Simulation summary

Within rev-vdW-DF2, GeS$_{2}$ (space group P3$_{1}$21) is found to have a cell volume V (Z = 3) of 205.6 Å³.
Within r2SCAN+rVV10, CsKF$_{2}$ (space group Fm$\bar{3}$m) is found to have a cell volume of 317.1 Å³ and a number of formula units Z of 4.
CsInO$_{2}$ (space group P6$_{3}$/mmc) was studied in GGA-PBEsol, where its unit cell volume equals 133.7 Å³ and its number of atoms in the cell equals 8.
Pt$_{4}$GeSi$_{3}$ (space group Pm) was studied in GGA-PBEsol, where its unit-cell volume equals 121.8 Å³ and its number of atoms in the cell equals 8.
La$_{2}$Au$_{4}$AgAl (space group R$\bar{3}$m) was studied in GGA-PBE, where its unit cell volume (hexagonal axes) equals 547.9 Å³ and its number of formula units Z equals 3.
TaMnIrTl (space group F$\bar{4}$3m) was studied in HSE, where its cell volume (16 atoms) equals 252.9 Å³.
Within r2SCAN+D3(BJ), AuPd$_{3}$ (space group I4/mmm) is found to have a conventional cell volume (Z = 2) of 122.1 Å³.
Within r²SCAN, Sc2V5Co6Sn2Sb5 (space group I-4m2) is found to have a volume of the unit cell (Z = 2) of 694.4 Å³.
ZnAl (space group R$\bar{3}$m) was studied in SevenNet-l3i5 (machine-learned potential) (remark: doubtful: it relaxed to a cell whose proportions differ from the given one's by over 8%), where its cell volume (hexagonal axes, Z = 3) equals 95.36 Å³.
Within r2SCAN+rVV10, Au$_{2}$SbSe$_{3}$ (space group P$\bar{3}$m1) is found to have a cell volume (6 atoms) of 129.2 Å³.
Within r²SCAN, NdN (space group Fm$\bar{3}$m) is found to have a unit-cell volume (8 atoms) of 137.4 Å³ and a volume per atom of 17.18 Å³.
CsRb4SbTe (space group P4/mmm) was studied in r2SCAN+rVV10, where its unit cell volume equals 324.3 Å³ and its number of formula units Z equals 1.
CuNbO3 (space group R-3) was studied in GGA-PBEsol, where its unit cell volume (hexagonal axes, 30 atoms) equals 333.7 Å³ and its volume per atom equals 11.12 Å³.
SbIF$_{8}$ (space group P$\bar{1}$) was studied in r2SCAN+rVV10, where its cell volume (Z = 2) equals 303.0 Å³.
Mg$_{2}$SSe (space group I$\bar{4}$2d) was studied in vdW-DF2, where its unit cell volume (16 atoms) equals 408.7 Å³ and its volume per atom equals 25.55 Å³.
Within r²SCAN, Zr$_{3}$Ta$_{14}$Mn$_{13}$ (space group P4/mmm) is found to have a cell volume of 454.5 Å³, a number of atoms in the cell of 30 and a volume per atom of 15.15 Å³.
Within GGA-PBE, HfZrGe$_{2}$Se$_{8}$ (space group C222) is found to have a unit-cell volume (24 atoms) of 685.5 Å³.
CsSbAsF$_{7}$ (space group P1) was studied in r²SCAN, where its unit cell volume equals 186.3 Å³ and its number of formula units Z equals 1.
Within PET-OMAD-S (machine-learned potential), W3Ti2 (space group Fmmm) is found to have a unit-cell volume of 318.5 Å³, a number of formula units Z of 4 and a volume per atom of 15.93 Å³.
Within r²SCAN, LaPtSb (space group P6$_{3}$mc) is found to have a cell volume V (Z = 2) of 153.4 Å³ and a volume per atom of 25.57 Å³.
Cd$_{3}$HgS$_{4}$ (space group P3m1) was studied in MACE-MPA-0+D3(BJ) (machine-learned potential), where its unit cell volume equals 204.2 Å³ and its number of formula units Z equals 1.
Within r²SCAN, Ca$_{3}$Zn$_{4}$Ga$_{7}$ (space group Immm) is found to have a cell volume of 526.4 Å³, a number of formula units Z of 2 and a volume per atom of 18.80 Å³.
Within r²SCAN, Pd$_{2}$CoSb (space group I4/mmm) is found to have a unit-cell volume of 126.2 Å³, a number of formula units Z of 2 and a volume per atom of 15.78 Å³.
Within GGA-PBEsol, FeCoNi$_{2}$ (space group Pmm2) is found to have a cell volume V (Z = 2) of 84.50 Å³.
Within SevenNet-l3i5 (machine-learned potential), VAu$_{3}$ (space group I4/mmm) (remark: not the ground state; doubtful: it relaxed to a cell whose proportions differ from the given one's by over 8%) is found to have a conventional cell volume (8 atoms) of 137.8 Å³ and a volume per atom of 17.23 Å³.
Ca$_{6}$Ag$_{3}$Zn (space group P2$_{1}$/m) was studied in r²SCAN, where its unit cell volume (Z = 2) equals 609.4 Å³.
ScZr$_{2}$Sb (space group Cmcm) was studied in r²SCAN, where its unit cell volume equals 375.7 Å³ and its number of atoms in the cell equals 16.
Ba$_{8}$Ge$_{2}$AsP (space group I4/mmm) was studied in HSE, where its cell volume V equals 986.5 Å³ and its number of formula units Z equals 2.
Mn7SiO12 (space group I41/acd) was studied in r2SCAN+U, at 300 K with vibrations, where its cell volume equals 1702 Å³, its number of formula units Z equals 8 and its volume per atom equals 10.64 Å³.
Pt$_{5}$NiGe$_{3}$ (space group Amm2) was studied in PET-OMat-S (machine-learned potential), where its conventional cell volume (18 atoms) equals 276.0 Å³.
Within GGA-PBEsol, SrIrGe$_{3}$ (space group I4mm) is found to have a volume of the conventional unit cell of 198.9 Å³ and a number of formula units Z of 2.
ZrSb$_{2}$S$_{5}$ (space group C2/m) was studied in r2SCAN+rVV10, where its cell volume V (Z = 2) equals 408.3 Å³.